PET-OMat-S (machine-learned potential) run on NaS2Sb (Pm, no. 6) finished: conventional cell volume (Z = 1) = 99.73 Å³
r²SCAN run on FeB-type SiZr finished: unit cell volume (8 atoms) = 141.3 Å³